Simulation summary

TaNbCSe2 in #156 by r2SCAN+rVV10 → modulus of the niobium nuclear quadrupole coupling e²Qq/h 21.5 MHz, highest-frequency Nb NQR line 3.58 MHz, EFG tensor eigenvalue V_zz for C 0.15 ×10²¹ V/m², asymmetry parameter η of the C EFG tensor 0.00
C17H15IO2S in #2 by r2SCAN+rVV10 → modulus of the iodine nuclear quadrupole coupling e²Qq/h 1778 MHz, highest-frequency I NQR line 533 MHz
Ca2LaRh in #63 by r²SCAN → modulus of the lanthanum nuclear quadrupole coupling e²Qq/h 14.1 MHz, highest-frequency La NQR line 2.97 MHz, EFG tensor eigenvalue V_zz for Rh -13.4 ×10²¹ V/m², asymmetry parameter η of the Rh EFG tensor 0.42
InMo6Se8 Chevrel phase by r²SCAN → modulus of the molybdenum nuclear quadrupole coupling e²Qq/h 1.27 MHz, highest-frequency Mo NQR line 0.351 MHz
ScHf2Zr4 in R-3m by r²SCAN → modulus of the hafnium nuclear quadrupole coupling e²Qq/h 1020 MHz, highest-frequency Hf NQR line 218 MHz
KTiVBr6 in C2/c by r2SCAN+U+rVV10 → modulus of the titanium nuclear quadrupole coupling e²Qq/h 51.9 MHz, highest-frequency Ti NQR line 11.1 MHz, EFG tensor eigenvalue V_zz for V 0.37 ×10²¹ V/m², asymmetry parameter η of the V EFG tensor 0.06, modulus of the vanadium nuclear quadrupole coupling e²Qq/h 0.460 MHz, highest-frequency V NQR line 0.099 MHz
orthorhombic perovskite CaCoO3 in Pnma by r2SCAN+U → modulus of the cobalt nuclear quadrupole coupling e²Qq/h 96.2 MHz, highest-frequency Co NQR line 20.6 MHz
Ba3Sr3As4P2 in #189 by r2SCAN+rVV10 → modulus of the strontium nuclear quadrupole coupling e²Qq/h 14.9 MHz, highest-frequency Sr NQR line 2.45 MHz, EFG tensor eigenvalue V_zz for As 33.6 ×10²¹ V/m², asymmetry parameter η of the As EFG tensor 0.00, modulus of the arsenic nuclear quadrupole coupling e²Qq/h 253 MHz, highest-frequency As NQR line 126 MHz
LiBiPd2O4 in #129 by r²SCAN → modulus of the bismuth nuclear quadrupole coupling e²Qq/h 451 MHz, highest-frequency Bi NQR line 75.2 MHz, EFG tensor eigenvalue V_zz for O -7.05 ×10²¹ V/m², asymmetry parameter η of the O EFG tensor 0.67, modulus of the oxygen nuclear quadrupole coupling e²Qq/h 4.36 MHz, highest-frequency O NQR line 1.22 MHz
BiIn2AlS6 in #15 by r2SCAN+rVV10 → modulus of the indium nuclear quadrupole coupling e²Qq/h 202 MHz, highest-frequency In NQR line 32.7 MHz, EFG tensor eigenvalue V_zz for Al -2.30 ×10²¹ V/m², asymmetry parameter η of the Al EFG tensor 0.48, modulus of the aluminum nuclear quadrupole coupling e²Qq/h 8.16 MHz, highest-frequency Al NQR line 2.35 MHz
Ti2PdIn in #11 by r²SCAN → modulus of the indium nuclear quadrupole coupling e²Qq/h 156 MHz, highest-frequency In NQR line 25.6 MHz
Sr2MnPd3As4 in #115 by r²SCAN → modulus of the manganese nuclear quadrupole coupling e²Qq/h 11.0 MHz, highest-frequency Mn NQR line 3.29 MHz
BaRhBN in P4/nmm by r²SCAN → modulus of the nitrogen nuclear quadrupole coupling e²Qq/h 0.987 MHz, highest-frequency N NQR line 0.741 MHz
Co2Ni in #63 by r²SCAN → modulus of the nickel nuclear quadrupole coupling e²Qq/h 1.18 MHz, highest-frequency Ni NQR line 0.657 MHz
RbKAuSb in #40 by r2SCAN+rVV10 → modulus of the potassium nuclear quadrupole coupling e²Qq/h 0.853 MHz, highest-frequency K NQR line 0.445 MHz, EFG tensor eigenvalue V_zz for Sb -14.1 ×10²¹ V/m², asymmetry parameter η of the Sb EFG tensor 0.02, modulus of the antimony nuclear quadrupole coupling e²Qq/h 185 MHz, highest-frequency Sb NQR line 55.4 MHz
BaSrCaMgSi2O8 in P3m1 by r²SCAN → modulus of the strontium nuclear quadrupole coupling e²Qq/h 37.6 MHz, highest-frequency Sr NQR line 6.26 MHz, EFG tensor eigenvalue V_zz for Ca -2.67 ×10²¹ V/m², asymmetry parameter η of the Ca EFG tensor 0.00, modulus of the calcium nuclear quadrupole coupling e²Qq/h 2.64 MHz, highest-frequency Ca NQR line 0.565 MHz
KHg2AlS4 in #23 by r2SCAN+rVV10 → modulus of the aluminum nuclear quadrupole coupling e²Qq/h 0.614 MHz, highest-frequency Al NQR line 0.183 MHz, EFG tensor eigenvalue V_zz for S 13.1 ×10²¹ V/m², asymmetry parameter η of the S EFG tensor 0.75, modulus of the sulfur nuclear quadrupole coupling e²Qq/h 22.0 MHz, highest-frequency S NQR line 12.0 MHz
MnCr2GeTe6 in #146 by r2SCAN+rVV10 → modulus of the germanium nuclear quadrupole coupling e²Qq/h 7.24 MHz, highest-frequency Ge NQR line 1.21 MHz
Sr2Pd2GaAl in #72 by r²SCAN → modulus of the palladium nuclear quadrupole coupling e²Qq/h 17.3 MHz, highest-frequency Pd NQR line 5.14 MHz, EFG tensor eigenvalue V_zz for Ga -2.39 ×10²¹ V/m², asymmetry parameter η of the Ga EFG tensor 0.89, modulus of the gallium nuclear quadrupole coupling e²Qq/h 9.87 MHz, highest-frequency Ga NQR line 5.55 MHz
SrNi2Ir3 in #191 by r²SCAN → modulus of the nickel nuclear quadrupole coupling e²Qq/h 3.68 MHz, highest-frequency Ni NQR line 1.84 MHz
AgAu2PS4 in I222 by r2SCAN+rVV10 → modulus of the sulfur nuclear quadrupole coupling e²Qq/h 27.8 MHz, highest-frequency S NQR line 14.7 MHz
DyZnGa in #194 by r²SCAN → modulus of the gallium nuclear quadrupole coupling e²Qq/h 17.7 MHz, highest-frequency Ga NQR line 8.84 MHz
SrZnCl4 in #88 by r2SCAN+rVV10 → modulus of the zinc nuclear quadrupole coupling e²Qq/h 7.02 MHz, highest-frequency Zn NQR line 2.11 MHz, EFG tensor eigenvalue V_zz for Cl 10.8 ×10²¹ V/m², asymmetry parameter η of the Cl EFG tensor 0.48, modulus of the chlorine nuclear quadrupole coupling e²Qq/h 21.4 MHz, highest-frequency Cl NQR line 11.1 MHz
InMo2O7F in #13 by r²SCAN → modulus of the molybdenum nuclear quadrupole coupling e²Qq/h 5.50 MHz, highest-frequency Mo NQR line 1.47 MHz, EFG tensor eigenvalue V_zz for F 14.0 ×10²¹ V/m², asymmetry parameter η of the F EFG tensor 0.00